{"formula": "HfSnSiGeO₇", "sg": "P1, No. 1", "xc": "DFT (PBEsol)", "lowest Γ-point phonon frequency excluding acoustic modes (imaginary reported as negative) [cm⁻¹]": 63.87, "ε∞ (isotropic average)": 4.314, "static refractive index n(0) averaged over directions": 2.077}
{"formula": "SnV₂", "sg": "I4/mmm, No. 139", "case": "under 6 GPa pressure", "xc": "HSE06 hybrid DFT", "lowest Γ-point phonon frequency excluding acoustic modes (imaginary reported as negative) [cm⁻¹]": 194.1}
{"formula": "GaCu₂BS₄", "sg": "I-4, No. 82", "case": "+4.5% axial strain in the [100] direction", "xc": "r2SCAN meta-GGA", "lowest Γ-point phonon frequency excluding acoustic modes (imaginary reported as negative) [cm⁻¹]": 79.69}
{"formula": "Cd2Ge", "sg": "Fm-3m", "xc": "DFT-LDA", "lowest Γ-point phonon frequency excluding acoustic modes (imaginary reported as negative) [cm⁻¹]": 99.57}
{"formula": "YHOSe", "sg": "P2₁/m, No. 11", "case": "-3% biaxial strain parallel to (001)", "xc": "DFT (PBEsol)", "lowest Γ-point phonon frequency excluding acoustic modes (imaginary reported as negative) [cm⁻¹]": 89.48}
{"formula": "RbMgAgTe2", "sg": "I-4m2", "case": "+1% uniaxial strain along [001], other dimensions held", "xc": "r2SCAN meta-GGA", "lowest Γ-point phonon frequency excluding acoustic modes (imaginary reported as negative) [cm⁻¹]": 44.11, "ε∞ (isotropic average)": 5.355, "static refractive index n(0) averaged over directions": 2.314}
{"formula": "TiNiGe", "sg": "Pnma", "case": "-2% uniaxial strain along [010]", "xc": "MACE-MPA-0 (machine-learned potential)", "lowest Γ-point phonon frequency excluding acoustic modes (imaginary reported as negative) [cm⁻¹]": 88.02}
{"formula": "SnIn₂Te", "sg": "I-42d, No. 122", "xc": "PET-OMAD-S (machine-learned potential)", "lowest Γ-point phonon frequency excluding acoustic modes (imaginary reported as negative) [cm⁻¹]": 33.22, "direction-averaged lattice contribution to the thermal conductivity at 300 K [W m-1 K-1]": 2.889, "lattice thermal conductivity κ⊥ (normal to c) at 300 K [W m-1 K-1]": 2.971, "c-axis component of the lattice thermal conductivity tensor at 300 K [W m-1 K-1]": 2.725, "Tr(κL)/3 at 300 K with zero isotopic mass variance [W m-1 K-1]": 2.908}
{"formula": "GaV₅", "sg": "Cmmm, No. 65", "case": "constrained to the V₅Si lattice", "xc": "DFT (PBEsol)", "lowest Γ-point phonon frequency excluding acoustic modes (imaginary reported as negative) [cm⁻¹]": 143.2}
{"formula": "Al₆Ga₂Mn", "sg": "P-62m, No. 189", "xc": "HSE06 hybrid DFT", "lowest Γ-point phonon frequency excluding acoustic modes (imaginary reported as negative) [cm⁻¹]": 84.80}
{"formula": "VMoF6", "sg": "R-3", "xc": "r2SCAN meta-GGA", "lowest Γ-point phonon frequency excluding acoustic modes (imaginary reported as negative) [cm⁻¹]": 127.6}
{"formula": "PbCdCu₂S₄", "sg": "I-42m, No. 121", "xc": "DFT (PBEsol)", "lowest Γ-point phonon frequency excluding acoustic modes (imaginary reported as negative) [cm⁻¹]": 62.07}
{"formula": "Pd₂ScZn₂", "sg": "C2/m, No. 12", "case": "constrained to the Mg₂ScPd₂ lattice", "xc": "MACE-MPA-0 (machine-learned potential)", "lowest Γ-point phonon frequency excluding acoustic modes (imaginary reported as negative) [cm⁻¹]": 46.90}
{"formula": "Ni3SnN", "sg": "Pm-3m", "case": "+3% biaxial strain in the (111) plane", "xc": "HSE06 hybrid DFT", "lowest Γ-point phonon frequency excluding acoustic modes (imaginary reported as negative) [cm⁻¹]": 36.10}
{"formula": "gamma-GaSe", "sg": "R3m", "case": "+2% uniaxial strain along [1-100], other dimensions held", "xc": "r²SCAN+D3(BJ)", "lowest Γ-point phonon frequency excluding acoustic modes (imaginary reported as negative) [cm⁻¹]": 58.94}
{"formula": "wurtzite zinc telluride", "case": "+1.5% biaxial strain parallel to (10-10)", "lab value": "unstrained ZnTe (F-43m): thermal conductivity 0.18 W/(cm K) (300 K, lattice part); unstrained ZnTe (cubic, F-43m): thermal conductivity 0.18 W/(cm K), or 18 W/(m K) (300 K)", "xc": "r2SCAN meta-GGA", "lowest Γ-point phonon frequency excluding acoustic modes (imaginary reported as negative) [cm⁻¹]": 43.90, "direction-averaged lattice contribution to the thermal conductivity at 300 K [W m-1 K-1]": 13.51, "lattice thermal conductivity κ⊥ (normal to c) at 300 K [W m-1 K-1]": 13.62, "c-axis component of the lattice thermal conductivity tensor at 300 K [W m-1 K-1]": 13.29, "Tr(κL)/3 at 300 K with zero isotopic mass variance [W m-1 K-1]": 14.04}
{"formula": "L12 Pd₃Ti", "sg": "Pm-3m, No. 221", "case": "+0.75% biaxial strain parallel to (111)", "xc": "HISS", "lowest Γ-point phonon frequency excluding acoustic modes (imaginary reported as negative) [cm⁻¹]": 114.4}
{"formula": "Zn₃Ge₅", "sg": "R-3m, No. 166", "xc": "DFT (PBEsol)", "lowest Γ-point phonon frequency excluding acoustic modes (imaginary reported as negative) [cm⁻¹]": -49.17}
{"formula": "ZnCd₃S₂Te₂", "sg": "P3m1, No. 156", "xc": "DFT (PBEsol)", "lowest Γ-point phonon frequency excluding acoustic modes (imaginary reported as negative) [cm⁻¹]": 23.45}
{"formula": "zinc peroxide", "sg": "Pa-3, No. 205", "xc": "BLYP", "lowest Γ-point phonon frequency excluding acoustic modes (imaginary reported as negative) [cm⁻¹]": 95.93}
{"formula": "C11b AlCr₂", "case": "-1% axial strain in the [100] direction", "xc": "DFT-LDA", "lowest Γ-point phonon frequency excluding acoustic modes (imaginary reported as negative) [cm⁻¹]": 234.7}
{"formula": "B₄N₂PAs", "sg": "P3m1, No. 156", "case": "sheared by +2.25% between the [11-20] and [0001] axes", "xc": "HSE06 hybrid DFT", "lowest Γ-point phonon frequency excluding acoustic modes (imaginary reported as negative) [cm⁻¹]": 135.2}
{"formula": "Sn₂SiS₂Se₄", "sg": "P3m1, No. 156", "case": "constrained to the Sn₂GeS₂Se₄ lattice", "xc": "r²SCAN+D3(BJ)", "lowest Γ-point phonon frequency excluding acoustic modes (imaginary reported as negative) [cm⁻¹]": 18.86}
{"formula": "Al₉Cu₄Ni₂", "sg": "P-3m1, No. 164", "xc": "PET-OMat-S (machine-learned potential)", "lowest Γ-point phonon frequency excluding acoustic modes (imaginary reported as negative) [cm⁻¹]": 67.94}
{"formula": "Fr2BaCl4", "sg": "I4/mmm", "xc": "BLYP+SOC", "lowest Γ-point phonon frequency excluding acoustic modes (imaginary reported as negative) [cm⁻¹]": -28.05}
{"formula": "alpha-aluminium arsenate", "case": "+1.5% biaxial strain parallel to (0001)", "xc": "PET-OMat-S (machine-learned potential)", "lowest Γ-point phonon frequency excluding acoustic modes (imaginary reported as negative) [cm⁻¹]": 50.66}
{"formula": "MgHgC₄N₄S₄", "sg": "I-4, No. 82", "xc": "r2SCAN meta-GGA", "lowest Γ-point phonon frequency excluding acoustic modes (imaginary reported as negative) [cm⁻¹]": 34.41, "ε∞ (isotropic average)": 3.246, "static refractive index n(0) averaged over directions": 1.802, "birefringence n∥ − n⊥ relative to the optic axis": -0.168}
{"formula": "ZrNi2Si2", "sg": "I4/mmm", "case": "-2.25% biaxial strain in the (110) plane", "xc": "PET-OMat-S (machine-learned potential)", "lowest Γ-point phonon frequency excluding acoustic modes (imaginary reported as negative) [cm⁻¹]": 150.6}
{"formula": "Rh₂LaBaGe₂", "sg": "P4mm, No. 99", "xc": "DFT (PBEsol)", "lowest Γ-point phonon frequency excluding acoustic modes (imaginary reported as negative) [cm⁻¹]": 83.51, "phonon-limited in-plane resistivity ρab at 300 K [micro-ohm cm]": 52.84, "phonon-limited resistivity along the c axis at 300 K [micro-ohm cm]": 81.14, "electron-phonon mass enhancement parameter λ": 0.287, "average distance an electron travels between collisions at 300 K [nm]": 5.744}
{"formula": "MgHg3S4", "sg": "P3m1", "xc": "vdW-DF-cx", "lowest Γ-point phonon frequency excluding acoustic modes (imaginary reported as negative) [cm⁻¹]": 17.64}
{"formula": "PbAg₂Br₄", "sg": "C2/m, No. 12", "xc": "MACE-MPA-0 (machine-learned potential)", "lowest Γ-point phonon frequency excluding acoustic modes (imaginary reported as negative) [cm⁻¹]": 17.89}
{"formula": "In₄CsI₅", "sg": "R-3m, No. 166", "xc": "WC", "lowest Γ-point phonon frequency excluding acoustic modes (imaginary reported as negative) [cm⁻¹]": 27.74}